First-principles data

We ran r2SCAN meta-GGA on tetragonal La$_2$CrC$_2$ (P4$_2$/mnm, no. 136) and found that its total magnon bandwidth W$_{mag}$ is 349 meV.
When the SiGe (Ge content 34.375%)/SiGe (Ge content 15.625%) heterojunction, coherently strained to (001)-oriented Si is calculated with HSE06 with spin–orbit coupling, the conduction band offset ΔE$_c$ (positive if lower in Si$_{0.65625}$Ge$_{0.34375}$) is -0.070 eV, the valence band offset ΔE$_v$ (positive if lower in Si$_{0.84375}$Ge$_{0.15625}$) is 0.196 eV, the theoretical energy gap of Si$_{0.65625}$Ge$_{0.34375}$ is 0.875 eV and the theoretical energy gap of Si$_{0.84375}$Ge$_{0.15625}$ is 1.001 eV.
When rhombohedral Sr$_4$CrRe$_2$O$_{12}$ (R$\bar{3}$m, no. 166) is calculated with HSE06 hybrid DFT, the theoretical energy band gap is 0.00 eV.
When orthorhombic HfTaNi$_4$ (Imma, no. 74) is calculated with r2SCAN meta-GGA, the reflection dip wavelength λ$_{dip}$ is 660 nm and the dip reflectance is 42 %.
When orthorhombic SnGeO$_4$ (Cmmm, no. 65) is calculated with r2SCAN meta-GGA, the volume is 10.7 Å^3/atom.
We ran r2SCAN with HSE06 band edges on H$_{i}$ in cubic boron arsenide (in the growth that favours it most) and found that its ΔH$_f$ (E$_F$ = E$_{VBM}$ + E$_g$/2) is 3.05 eV.
When AuIn2S3Cl (R-3m) is calculated with r2SCAN meta-GGA, the energy above hull (E$_{hull}$) is 48 meV atom⁻¹, the cohesion energy is 3.33 eV per atom, the ρ$_{calc}$ is 5.69 g/cm3 and the ΔE$_f$ with SOC is -0.703 eV per atom.
We ran r2SCAN meta-GGA on the 193Ir Mössbauer spectrum of IrTlPbH6 (P3m1) and found that its Ir Mössbauer shift δ (w.r.t. Ir metal) is 0.48 mm/s.